First-principles data

CuInTe2 in I-42d, N on Te's site, in the growth that favours it most; r2SCAN+rVV10 with HSE06 band edges; formation energy with Fermi level in mid gap 2.60 eV
Nb2MnRu in P4/mmm, No. 123; r²SCAN; quadrupole coupling size (Mn) 5.02 MHz; highest NQR line (Mn) 1.51 MHz; field gradient Vzz (Ru) 0.34 ×10²¹ V/m²; field gradient's asymmetry (Ru) 0.00; quadrupole coupling size (Ru) 3.80 MHz; highest NQR line (Ru) 1.14 MHz